- La2Hf2O5Se2 in I4/mmm: r2SCAN meta-GGA unit cell volume (Z = 2) 405.8 Å³
- W-Cr-Mo compound W2Cr3Mo in Amm2: DFT (PBEsol) unit cell volume 161.6 Å³, number of atoms in the cell 12